First-principles data

According to r2SCAN, quasi-harmonic to first order, at constant pressure, with the electrons' part, if any, orthorhombic As₂CaRh₅ (Immm) has a r2SCAN isobaric heat capacity at 300 K of 196.0 J/(mol K).

At the r2SCAN+rVV10, quasi-harmonic to first order, at constant pressure, with the electrons' part, if any level, Lu₂MgS₄ thiospinel shows a r2SCAN isobaric heat capacity at 300 K of 160.3 J/(mol K).

At the r2SCAN, quasi-harmonic to first order, at constant pressure, with the electrons' part, if any level, rhombohedral BiSc₃Te₂ (R3̄m) shows a r2SCAN isobaric heat capacity at 300 K of 148.8 J/(mol K).

According to r2SCAN, quasi-harmonic to first order, at constant pressure, with the electrons' part, if any, monoclinic Al₃O₆Sc (C2/m) has a r2SCAN isobaric heat capacity at 300 K of 166 J/(mol K).

According to r2SCAN, quasi-harmonic to first order, at constant pressure, with the electrons' part, if any, NiGaSn (R-3m) has a r2SCAN isobaric heat capacity at 300 K of 74.1 J/(mol K).

At the r2SCAN, quasi-harmonic to first order, at constant pressure, with the electrons' part, if any level, TiCoRuAl (F-43m) shows a r2SCAN isobaric heat capacity at 300 K of 88.8 J/(mol K).

At the r2SCAN, quasi-harmonic to first order, at constant pressure, with the electrons' part, if any level, cubic LiNi₃ (Pm3̄m) shows a r2SCAN isobaric heat capacity at 300 K of 91.2 J/(mol K).

At the r2SCAN, quasi-harmonic to first order, at constant pressure, with the electrons' part, if any level, orthorhombic NiZn₂ (Cmmm) shows a r2SCAN isobaric heat capacity at 300 K of 74.1 J/(mol K).

At the r2SCAN+rVV10, quasi-harmonic to first order, at constant pressure, with the electrons' part, if any level, cubic CaN₄Th₃ (Pm3̄m) shows a r2SCAN isobaric heat capacity at 300 K of 179.2 J/(mol K).

According to r2SCAN, quasi-harmonic to first order, at constant pressure, with the electrons' part, if any, CaHfN2 (R-3m) has a r2SCAN isobaric heat capacity at 300 K of 80.4 J/(mol K).

At the r2SCAN, quasi-harmonic to first order, at constant pressure, with the electrons' part, if any level, cubic Al₄LaY (F4̄3m) shows a r2SCAN isobaric heat capacity at 300 K of 143.4 J/(mol K).

At the r2SCAN, quasi-harmonic to first order, at constant pressure, with the electrons' part, if any level, rhombohedral BBeGaO₄ (R3) shows a r2SCAN isobaric heat capacity at 300 K of 100.1 J/(mol K).